Computed values

When SnScCuS₄ (space group Imma) is calculated with HSE06, the theoretical Eg^dir is 0.84 eV, the bandgap calculated with spin–orbit coupling (SOC) is 0.84 eV and the theoretical lowest direct energy gap with spin–orbit effects is 0.84 eV.

We ran HSE06 on Sm₃CeRb₃Se₈ (space group R-3m) (remark: 4f levels left out) and found that its theoretical Eg^dir is 2.06 eV.

When HfCrLiS₄ (space group Imma) is calculated with HSE06, the theoretical Eg^dir is 2.16 eV and the bandgap calculated with spin–orbit coupling (SOC) is 2.12 eV.

We ran HSE06 on IrLa₂K₂O₇ (space group R-3c) and found that its theoretical Eg^dir is 2.22 eV.